First-principles data

Ca3MoO6 [R-3] by PBEsol -> unit cell volume (hexagonal axes, Z = 6) 819.5 Å³
Cs2SnAs2O6 [P-3m1] by r2SCAN -> unit cell volume (11 atoms) 202.2 Å³
Bi3GaS3Te3 [Pm] by r²SCAN+rVV10 -> unit cell volume (Z = 1) 298.0 Å³
Y4NiMn3O12 [P-1] by r2SCAN -> unit cell volume 220.0 Å³, number of formula units Z 1
TbCo2Si [Pnma] by PBE -> unit cell volume (Z = 4) 239.7 Å³
WGeTa [I4mm] by r2SCAN -> unit cell volume 96.89 Å³, number of atoms in the cell 6
Au2AgPd3In2 [C222] by vdW-DF2 -> unit cell volume 316.6 Å³, number of formula units Z 2
SnGe6Si [I-4] by PBEsol -> unit cell volume (16 atoms) 379.7 Å³
LuPt2Al [Fm-3m] by PBEsol -> unit cell volume (16 atoms) 270.0 Å³
LuScSi2 [Amm2] by HSE06 -> unit cell volume 152.4 Å³, number of formula units Z 2
CaTaO3 [Imma] by HSEsol -> unit cell volume 240.8 Å³, number of formula units Z 4
HgTaSe2 [P-6m2] by r²SCAN+rVV10 -> unit cell volume 100.9 Å³, number of formula units Z 1
Sr4CuTi3O12 [Im-3m] by r2SCAN -> unit cell volume (Z = 2) 470.4 Å³, volume per atom 11.76 Å³
TaOTe [Cmmm] by PET-OMat-S (machine-learned potential) -> unit cell volume 226.7 Å³, number of atoms in the cell 12
CdCuGa4O8 [F-43m] by MACE-MPA-0 (machine-learned potential) -> unit cell volume 637.2 Å³, number of formula units Z 4
Si2N2O [Cmc21] by PBEsol -> unit cell volume 239.8 Å³, number of formula units Z 4
CaZn2In [Fm-3m] by PBEsol -> unit cell volume 315.4 Å³, number of atoms in the cell 16
NiAgIn4 [P4/mmm] by r²SCAN+rVV10 -> unit cell volume (6 atoms) 127.5 Å³
zeta′-Au5Sn by PBE -> unit cell volume (hexagonal axes) 341.5 Å³, number of atoms in the cell 18
ZnMoN2 [P63/mmc] by AM05 -> unit cell volume (Z = 2) 76.94 Å³, volume per atom 9.618 Å³
CdHg2Te3 [Cmc21] by r²SCAN+rVV10 -> unit cell volume 833.3 Å³, number of atoms in the cell 24
Ru16SiGe [C2/m] by r2SCAN -> unit cell volume (36 atoms) 491.2 Å³
DyPtSi [Pnma] by r2SCAN -> unit cell volume (Z = 4) 222.0 Å³
Au4CuSi [P4/mmm] by r2SCAN -> unit cell volume (Z = 1) 105.8 Å³, volume per atom 17.63 Å³